Simulation summary

Task: estimate the r2SCANh result for Li5CuO3 (P2/m, #10).
Answer: unit cell volume 81.36 Å³, number of formula units Z 1 and volume per atom 9.040 Å³

Q: What does HSE06+D3 give for CaOCl (C2/m, #12)?
A: The unit cell volume is 238.7 Å³ and the number of atoms in the cell is 12.

Task: estimate the r2SCAN+U result for CoGa(BO3)2 (R-3, #148).
Answer: volume of the conventional unit cell (hexagonal axes, 30 atoms) 246.3 Å³

Q: What does PBEsol0 give for Zn3SnHg2S6 (P1, #1)?
A: The unit cell volume (Z = 1) is 273.9 Å³.

Task: estimate the r2SCAN meta-GGA result for BiWO4F (C2/m, #12).
Answer: unit cell volume (28 atoms) 500.6 Å³

Q: What does MACE-MPA-0 (machine-learned potential) give for ordered Zr0.5Ti0.5O2 (R-3m, #166)?
A: The volume of the unit cell (hexagonal axes, 18 atoms) is 187.8 Å³ and the volume per atom is 10.43 Å³.

Task: estimate the r2SCAN meta-GGA result for HfMn2Al4 (I4/mmm, #139) (remark: doubtful).
Answer: volume of the conventional unit cell (Z = 2) 214.5 Å³ and volume per atom 15.32 Å³

Q: What does HSE06 hybrid DFT give for HfSb2 (hafnium diantimonide) (P4/nmm, #129)?
A: The unit-cell volume is 144.0 Å³, the number of atoms in the cell is 6 and the volume per atom is 24.00 Å³.

Task: estimate the r2SCAN meta-GGA result for Nb4Cr3Cu3 (Cm, #8).
Answer: conventional cell volume (160 atoms) 2336 Å³

Q: What does r2SCAN+rVV10 give for Ba2Al2Se5 (Pbca, #61)?
A: The unit cell volume (Z = 8) is 2059 Å³.

Task: estimate the r2SCAN meta-GGA result for LaH (lanthanum monohydride) (P63/mmc, #194).
Answer: unit cell volume 72.86 Å³ and number of formula units Z 2

Task: estimate the r2SCAN meta-GGA result for CoTh2N3 (Immm, #71).
Answer: unit cell volume 169.1 Å³ and number of formula units Z 2

Q: What does optB88-vdW give for BP (boron phosphide) (Fmm2, #42)?
A: The cell volume V is 136.0 Å³ and the number of formula units Z is 4.

Q: What does B3LYP give for orpiment (arsenic trisulfide) (P21/c, #14) (remark: it relaxed far from the starting structure)?
A: The unit cell volume (Z = 4) is 721.4 Å³.

Q: What does r2SCAN meta-GGA give for Hf4C3O (R-3m, #166)?
A: The unit cell volume (hexagonal axes) is 297.5 Å³, the number of atoms in the cell is 24 and the volume per atom is 12.40 Å³.

Task: estimate the DFT (PBEsol) result for InAl4As3Bi2 (Imm2).
Answer: unit cell volume (Z = 2) 545.8 Å³